Calculated properties

RuAsSe in P21, Br on Se's site, site 2a at 0.35 0.88 0.88 | DD-RSH-CAM (remark: further charges may be stable) | trap level E_t − E_v (+/0) 1.06 eV | donor ionization energy (+/0) 0.46 eV
tetragonal MgGa₂GeN₄ in I4̄2m, missing magnesium atom (v_Mg) | DD-RSH-CAM | trap level E_t − E_v (-/2-) 2.42 eV | trap depth E_c − E_t (-/2-) 1.53 eV